Simulation summary

Formula & Space group & Functional & Lowest q = 0 optical phonon frequency ν_opt (minus sign if imaginary) [1/cm] \\
\hline
IrNiIn4 & P4/mmm & r2SCAN meta-GGA & 84.59 \\
tetragonal YHfIr2Al & I-4m2, #119 & DFT (PBEsol) & 90.16 \\